Computed values

When ordered Hf₀.₅Zr₀.₅OSe (R3, No. 146) (gap: G0W0, wavelength: 589, thickness: 500) is calculated with an independent-particle absorption spectrum (r²SCAN, shifted to G0W0's gap), the theoretical absorption onset relative to the band gap is 0.46 eV, the refractive index at 589 nm is 2.81 and the birefringence Δn at 589 nm is 0.000.